Formula; Symmetry; Case; Functional; Result
Hf2Zn3Ga; Pmm2; -; r2SCAN; "average Bader volume per Hf atom 15.5 Å³; average Bader volume per Zn atom 16.6 Å³; average Bader volume per Ga atom 18.4 Å³"
Sr2YbI6; P-31m; -; r2SCAN+rVV10; theoretical spin-orbit-corrected direct band-gap energy 0.59 eV
Cmcm ZrSi2(010) on top of R-3c NaNO3(10-14); -; -; r2SCAN+rVV10; shortest film–substrate distance 1.83 Å
PtPbAsO6; P312; neutral Pb interstitial (Pb_i), 27-atom supercell, referenced to the pure elements; PBEsol; ΔE_f 0.7 eV